{"formula": "cubic Mg4Bi3", "sg": "I-43d", "xc": "r2SCAN+rVV10", "absorption of a small sphere in water (400 to 700 nm) [μm²/μm³]": 10, "absorption of a small sphere in water (700 to 1350 nm) [μm²/μm³]": 5.0}
{"formula": "monoclinic AuInGa4", "sg": "C2/m", "xc": "r2SCAN meta-GGA", "absorption of a small sphere in water (400 to 700 nm) [μm²/μm³]": 5.9, "absorption of a small sphere in water (700 to 1350 nm) [μm²/μm³]": 1.5}
{"formula": "orthorhombic Sc2Rh4GeSi", "sg": "Amm2", "xc": "r2SCAN meta-GGA", "absorption of a small sphere in water (400 to 700 nm) [μm²/μm³]": 14, "absorption of a small sphere in water (700 to 1350 nm) [μm²/μm³]": 6.5}
{"formula": "TaNb12Pt3", "sg": "Pmmm", "xc": "r2SCAN meta-GGA", "absorption of a small sphere in water (400 to 700 nm) [μm²/μm³]": 10, "absorption of a small sphere in water (700 to 1350 nm) [μm²/μm³]": 2.9}
{"formula": "hexagonal Sc3Cu4Ge2", "sg": "P-62m", "xc": "r2SCAN meta-GGA", "absorption of a small sphere in water (400 to 700 nm) [μm²/μm³]": 16, "absorption of a small sphere in water (700 to 1350 nm) [μm²/μm³]": 6.4}
{"formula": "tetragonal TiRhPtAu", "sg": "I-4m2", "xc": "r2SCAN meta-GGA", "absorption of a small sphere in water (400 to 700 nm) [μm²/μm³]": 6.9, "absorption of a small sphere in water (700 to 1350 nm) [μm²/μm³]": 3.6}
{"formula": "orthorhombic SrAu4Ga", "sg": "Cmcm", "xc": "r2SCAN meta-GGA", "absorption of a small sphere in water (400 to 700 nm) [μm²/μm³]": 25, "absorption of a small sphere in water (700 to 1350 nm) [μm²/μm³]": 3.2}
{"formula": "rhombohedral Sn2PTe", "sg": "R-3m", "xc": "r2SCAN+rVV10", "absorption of a small sphere in water (400 to 700 nm) [μm²/μm³]": 8.2, "absorption of a small sphere in water (700 to 1350 nm) [μm²/μm³]": 3.8}
{"formula": "orthorhombic HfTiB3", "sg": "Cmcm", "xc": "r2SCAN meta-GGA", "absorption of a small sphere in water (400 to 700 nm) [μm²/μm³]": 14, "absorption of a small sphere in water (700 to 1350 nm) [μm²/μm³]": 5.3}
{"formula": "tetragonal Sc2GaSi2", "sg": "P4/mbm", "xc": "r2SCAN meta-GGA", "absorption of a small sphere in water (400 to 700 nm) [μm²/μm³]": 10, "absorption of a small sphere in water (700 to 1350 nm) [μm²/μm³]": 4.9}
{"formula": "ScHf3Ge4", "sg": "Pm", "xc": "r2SCAN meta-GGA", "absorption of a small sphere in water (400 to 700 nm) [μm²/μm³]": 13, "absorption of a small sphere in water (700 to 1350 nm) [μm²/μm³]": 5.1}
{"formula": "ScMgRhGa", "sg": "F-43m", "xc": "r2SCAN meta-GGA", "absorption of a small sphere in water (400 to 700 nm) [μm²/μm³]": 23, "absorption of a small sphere in water (700 to 1350 nm) [μm²/μm³]": 5.3}
{"formula": "monoclinic La4Sb2AsSe", "sg": "P2/m", "xc": "r2SCAN+rVV10", "absorption of a small sphere in water (400 to 700 nm) [μm²/μm³]": 11, "absorption of a small sphere in water (700 to 1350 nm) [μm²/μm³]": 3.7}
{"formula": "orthorhombic LuAlSi", "sg": "Cmcm", "xc": "r2SCAN meta-GGA", "absorption of a small sphere in water (400 to 700 nm) [μm²/μm³]": 11, "absorption of a small sphere in water (700 to 1350 nm) [μm²/μm³]": 4.2}
{"formula": "rhombohedral Mg3In2", "sg": "R-3m", "xc": "r2SCAN meta-GGA", "absorption of a small sphere in water (400 to 700 nm) [μm²/μm³]": 6.1, "absorption of a small sphere in water (700 to 1350 nm) [μm²/μm³]": 1.6}
{"formula": "monoclinic LaAcTh2Sb4", "sg": "P2/m", "xc": "r2SCAN+rVV10", "absorption of a small sphere in water (400 to 700 nm) [μm²/μm³]": 9.5, "absorption of a small sphere in water (700 to 1350 nm) [μm²/μm³]": 10}